Simulation summary

With r2SCAN meta-GGA, we obtain for orthorhombic Sr2NiPtIn4 (Amm2, orthorhombic) a reflectance at a wavelength of 450 nm of 53 %, a reflectance at a wavelength of 550 nm of 51 %, a reflectance at a wavelength of 633 nm of 50 % and a reflectance at a wavelength of 650 nm of 50 %.
Calculations on Mg4AuGa3 (P4/mmm) with r2SCAN meta-GGA yield an unscreened Drude plasma frequency ħω_p of 8.81 eV, a lowest plasmon energy of 13.20 eV, a LSPR quality factor −ε′/ε″ (λ = 633 nm) of 4.7, a solar absorptance αs (opaque) of 12 %, a fraction of daylight transmitted by a 10-nm-thick film of 35 % and a bandwidth of hyperbolic dispersion of 0.00 eV.
With DFT-LDA, we obtain for orthorhombic arsenic (Imma, orthorhombic) a theoretical band gap Eg of 0.00 eV. Experimentally, As (grey amorphous) has a band gap of 1.2 eV (300 K).
Calculations on non-crystalline SiO2–Al2O3 (75.8 mol% SiO2, 24.2 mol% Al2O3) with r2SCAN+rVV10 (remark: a learned potential made the glass) yield a harmonic phonon specific heat at 500 K of 0.986 J/g·K and a harmonic phonon specific heat at 600 K of 1.05 J/g·K.
With r2SCAN with HSE06 band edges, we obtain for a copper-on-barium antisite (Cu_Ba) in α-BaCu2Se2 an ε(0/−) − Ev of 0.03 eV, an Ec − ε(0/−) of 1.66 eV, an ε(−/3−) − Ev of 1.35 eV and an Ec − ε(−/3−) of 0.33 eV.
Calculations on orthorhombic Zr5Ge2As2 (Cmce, orthorhombic) with GGA-PBEsol yield a theoretical density of 7.31 g cm⁻³, an E_hull (compound itself excluded from the hull) of -28 meV/atom and a DOS at the Fermi level of 0.31 per eV per atom.
With r2SCAN meta-GGA, we obtain for trigonal KSbTeO6 (P312, trigonal) an effective mass of holes in the a–b plane of 8.0 m_0 and an effective mass of holes in the c direction of 19 m_0.
With HSE06 hybrid DFT, we obtain for the (010) surface of Ba5ZrN4F2 (Amm2) (ending in F over 2 Ba, from the bulk band edges) (remark: The ionisation energy lies outside the usual range, so it may be wrong) a surface electron affinity of -0.06 eV.
With r2SCAN+D3(BJ), we obtain for tetragonal BaHN (I4mm, tetragonal) a theoretical min. direct gap of 1.996 eV.
Calculations on cubic Na3TeF (Pm-3m, cubic) ((001) biaxial strain, ε∥ = +1.5%, ε⊥ = 0) with PBEsol+D3(BJ) yield an electron effective mass m* of 0.23 m_0.
Calculations on a lithium-for-calcium substitution (Li_Ca) in trigonal BaCa2MgSi2O8 (P-3, trigonal) with r2SCAN with HSE06 band edges (remark: further charges may be stable) yield an ε(0/−) − Ev of 1.46 eV and an Ec − ε(0/−) of 5.48 eV.
With r2SCAN+rVV10, we obtain for Ru (0001) [P63/mmc] with a Ta2O5 (100) [C2/c] overlayer (remark: an idealized interface; this method failed its lab check) a relaxed-ion A/C of the interface of -0.9 m²/F and an additional equivalent oxide thickness (EOT) including ionic relaxation of -0.3 Å.
Calculations on trigonal RbAgSnBi2 (P-3m1, trigonal) with r2SCAN meta-GGA yield a theoretical density of 6.82 g cm⁻³, an E_hull (compound itself excluded from the hull) of 21 meV/atom, an atomization energy per atom of 2.48 eV/atom and a DOS at the Fermi level of 0.13 per eV per atom.
Calculations on tetragonal Y2Co2C3 (P-4m2, tetragonal) with r2SCAN meta-GGA yield a maximum on-site magnetic moment of 0.79 Bohr magnetons, a saturation magnetic polarisation Js of 0.00 T, an absolute value of the spin polarization at EF of 0.00 % and an energy gain of the FM state over the most stable alternative spin configuration of -16 meV per magnetic atom.
With GGA-PBEsol, we obtain for tetragonal Fr5CuO2Se (P4/mmm, tetragonal) (remark: without LO-TO splitting) a highest Γ-point phonon frequency of 610 cm⁻¹.
Calculations on the (100) surface plane of orthorhombic dititanium carbide (Pnma, orthorhombic) (14.9 Å thick layer) with r2SCAN meta-GGA yield a surface energy of 2.80 J/m^2.
Calculations on orthorhombic MgRh4Ga3 (Pmmm, orthorhombic) with r2SCAN meta-GGA yield an avg. Bader charge (Mg) of 1.61 e, an avg. Bader charge (Rh) of -0.86 e and an avg. Bader charge (Ga) of 0.61 e.
With EAM (force field), we obtain for FeCo9Pt2 (P3m1) a bulk modulus K of 189 GPa.
With HSE06+SOC, we obtain for electron transport in γ-barium aluminum pentafluoride (P21, monoclinic) a thermopower at 600 K for a doping level of 1e+18 cm⁻³ of -494 μV K⁻¹, a thermopower at 600 K for a doping level of 1e+19 cm⁻³ of -299 μV K⁻¹ and a thermopower at 600 K for a doping level of 1e+20 cm⁻³ of -125 μV K⁻¹.
With r2SCAN meta-GGA, we obtain for BaCF (C2/m) a stiffness matrix element C44 of 6.5 GPa, a stiffness matrix element C55 of 24.0 GPa, a stiffness matrix element C66 of 21.5 GPa, a stiffness matrix element C15 of -7.7 GPa, a stiffness matrix element C25 of -1.8 GPa and a stiffness matrix element C35 of -8.2 GPa.
Calculations on cubic Mg2RuH6 (Fm-3m, cubic) with r2SCAN meta-GGA yield a mean atomic volume of 8.0 A^3/atom.
With r2SCAN meta-GGA, we obtain for tetragonal VPd9Zn2 (P4/mmm, tetragonal) a mean V Bader volume of 9.8 Å3, a mean Pd Bader volume of 15.7 Å3 and a mean Zn Bader volume of 11.3 Å3.
With r2SCAN meta-GGA, we obtain for tetragonal Rb2MgH4 (I4/mmm, tetragonal) a theoretical band gap Eg of 3.79 eV.
Calculations on NaPt(SO4)2 (C2/m) with r2SCAN meta-GGA yield a theoretical band gap Eg of 1.41 eV.
With r2SCAN meta-GGA, we obtain for monoclinic Mg8PtGe2 (C2/m, monoclinic) a stiffness matrix element C46 of -4.0 GPa.
With r2SCAN+rVV10, we obtain for RbCaF3 (110) [Pm-3m] with a NbRu (101) [P4/mmm] overlayer, lattice match 4 (remark: this method failed a lab check: work of separation) a work of separation (WoS) of 1.19 J/m^2.
With r2SCAN meta-GGA, we obtain for MgNi2As (Cmcm) a bandwidth of hyperbolic dispersion of 0.00 eV and an average interband ε₂ between 800 and 2500 nm of 26.
With r2SCAN meta-GGA, we obtain for perovskite-type EuRh3B a theoretical density of 10.4 g cm⁻³.
Calculations on the (111) surface plane of cubic Rh3Ir (Pm-3m, cubic) with r2SCAN meta-GGA yield a surface energy of 2.33 J/m^2.
With r2SCAN meta-GGA, we obtain for hexagonal Mg3Ir2In3 (P-62m, hexagonal) an avg. Bader charge (Mg) of 1.59 e, an avg. Bader charge (Ir) of -2.09 e and an avg. Bader charge (In) of -0.20 e.
Calculations on rhombohedral Li8TaNb7O24 (R3, rhombohedral) with r2SCAN meta-GGA yield a stiffness matrix element C15 of 0.2 GPa.
With r2SCAN+rVV10, we obtain for RbNa2NpI6 (R3) an atomization energy per atom of 3.14 eV/atom, a theoretical density of 4.43 g cm⁻³ and a formation energy per atom including spin-orbit coupling of -1.427 eV/atom.